We ran r²SCAN+SOC on valence-band holes in YCN2F (P21/m) and found that its S (600 K, doping 1e+18 cm⁻³) is 684 μV/K, its S (600 K, doping 1e+19 cm⁻³) is 486 μV/K, its S (600 K, doping 1e+20 cm⁻³) is 293 μV/K and its S (600 K, doping 1e+21 cm⁻³) is 142 μV/K.
We ran r²SCAN+SOC on electrons in Ba3P6O6N8 (P-3) and found that its S (600 K, doping 1e+18 cm⁻³) is -709 μV/K, its S (600 K, doping 1e+19 cm⁻³) is -511 μV/K, its S (600 K, doping 1e+20 cm⁻³) is -314 μV/K and its S (600 K, doping 1e+21 cm⁻³) is -125 μV/K.
We ran HSE06+SOC on holes in Y2SnSe4 (C2/m) and found that its S (600 K, doping 1e+18 cm⁻³) is 511 μV/K, its S (600 K, doping 1e+19 cm⁻³) is 316 μV/K, its S (600 K, doping 1e+20 cm⁻³) is 142 μV/K and its S (600 K, doping 1e+21 cm⁻³) is 48 μV/K.
We ran r²SCAN+SOC on holes in Ba3SrO4 (Cmmm) and found that its S (600 K, doping 1e+18 cm⁻³) is 712 μV/K, its S (600 K, doping 1e+19 cm⁻³) is 515 μV/K, its S (600 K, doping 1e+20 cm⁻³) is 322 μV/K and its S (600 K, doping 1e+21 cm⁻³) is 161 μV/K.
We ran r²SCAN+SOC on n-type carriers in WMgYNaO6 (P21) (remark: The electrons are so heavy that they may hop rather than move in bands, which the calculation assumes) and found that its S (600 K, doping 1e+18 cm⁻³) is -797 μV/K, its S (600 K, doping 1e+19 cm⁻³) is -598 μV/K, its S (600 K, doping 1e+20 cm⁻³) is -401 μV/K and its S (600 K, doping 1e+21 cm⁻³) is -208 μV/K.
When valence-band holes in InMgAgSe3 (Cm) is calculated with r²SCAN+SOC (remark: The undoped crystal's own electrons and holes change the coefficient by 10 μV/K or more up to 10¹⁸ per cm³ at 600 K and up to 10¹⁹ at 900 K, and the second set's often at heavier doping and lower temperature too. Those values hang on the gap, and on giving electrons and holes the same relaxation time. r2SCAN usually makes a gap too narrow. HSE06 gives these bands a gap of 1.21 eV), the S (600 K, doping 1e+18 cm⁻³) is 642 μV/K, the S (600 K, doping 1e+19 cm⁻³) is 455 μV/K, the S (600 K, doping 1e+20 cm⁻³) is 257 μV/K and the S (600 K, doping 1e+21 cm⁻³) is 77 μV/K.
We ran r²SCAN+SOC on n-type carriers in Cu3AsO4 (I-42m) (remark: The undoped crystal's own electrons and holes change the coefficient by 10 μV/K or more up to 10²⁰ per cm³ at 300 K, up to 10²¹ at 600 K and up to 10²¹ at 900 K, and the second set's often at heavier doping and lower temperature too. Those values hang on the overlap, and on giving electrons and holes the same relaxation time. r2SCAN can close a real gap. HSE06 gives these bands a gap of 0.39 eV) and found that its S (600 K, doping 1e+18 cm⁻³) is -49 μV/K, its S (600 K, doping 1e+19 cm⁻³) is -49 μV/K, its S (600 K, doping 1e+20 cm⁻³) is -51 μV/K and its S (600 K, doping 1e+21 cm⁻³) is -54 μV/K.
When n-type carriers in Ir3Ge7 (Im-3m) is calculated with HSE06+SOC, the S (600 K, doping 1e+18 cm⁻³) is 50 μV/K, the S (600 K, doping 1e+19 cm⁻³) is 49 μV/K, the S (600 K, doping 1e+20 cm⁻³) is 37 μV/K and the S (600 K, doping 1e+21 cm⁻³) is -42 μV/K.
We ran r²SCAN+SOC on n-type carriers in ZnCdSi2P4 (I-4) and found that its S (600 K, doping 1e+18 cm⁻³) is -572 μV/K, its S (600 K, doping 1e+19 cm⁻³) is -378 μV/K, its S (600 K, doping 1e+20 cm⁻³) is -204 μV/K and its S (600 K, doping 1e+21 cm⁻³) is -76 μV/K.
We ran r²SCAN+SOC on holes in BaSr2MgSi2O8 (P-3m1) and found that its S (600 K, doping 1e+18 cm⁻³) is 824 μV/K, its S (600 K, doping 1e+19 cm⁻³) is 626 μV/K, its S (600 K, doping 1e+20 cm⁻³) is 427 μV/K and its S (600 K, doping 1e+21 cm⁻³) is 232 μV/K.
When valence-band holes in Al2Te5 (C2/m) is calculated with HSE06+SOC, the S (600 K, doping 1e+18 cm⁻³) is 632 μV/K, the S (600 K, doping 1e+19 cm⁻³) is 434 μV/K, the S (600 K, doping 1e+20 cm⁻³) is 247 μV/K and the S (600 K, doping 1e+21 cm⁻³) is 94 μV/K.
When n-type carriers in magnesium tellurite (MgTeO3) (Pnma) is calculated with HSE06+SOC, the S (600 K, doping 1e+18 cm⁻³) is -738 μV/K, the S (600 K, doping 1e+19 cm⁻³) is -540 μV/K, the S (600 K, doping 1e+20 cm⁻³) is -342 μV/K and the S (600 K, doping 1e+21 cm⁻³) is -149 μV/K.
When holes in GeNb2O6 (Cc) is calculated with HSE06+SOC, the S (600 K, doping 1e+18 cm⁻³) is 690 μV/K, the S (600 K, doping 1e+19 cm⁻³) is 492 μV/K, the S (600 K, doping 1e+20 cm⁻³) is 295 μV/K and the S (600 K, doping 1e+21 cm⁻³) is 113 μV/K.
We ran HSE06+SOC on n-type carriers in InSiTe (R-3m) and found that its S (600 K, doping 1e+19 cm⁻³) is -300 μV/K, its S (600 K, doping 1e+20 cm⁻³) is -168 μV/K and its S (600 K, doping 1e+21 cm⁻³) is -65 μV/K.
When holes in C10H6CaN4O4 (I41/amd) is calculated with r²SCAN+SOC (remark: The holes are so heavy that they may hop rather than move in bands, which the calculation assumes), the S (600 K, doping 1e+18 cm⁻³) is 796 μV/K, the S (600 K, doping 1e+19 cm⁻³) is 598 μV/K, the S (600 K, doping 1e+20 cm⁻³) is 399 μV/K and the S (600 K, doping 1e+21 cm⁻³) is 196 μV/K.
We ran r²SCAN+SOC on holes in Mg3SeS2 (Cc) and found that its S (600 K, doping 1e+18 cm⁻³) is 745 μV/K, its S (600 K, doping 1e+19 cm⁻³) is 547 μV/K, its S (600 K, doping 1e+20 cm⁻³) is 350 μV/K and its S (600 K, doping 1e+21 cm⁻³) is 163 μV/K.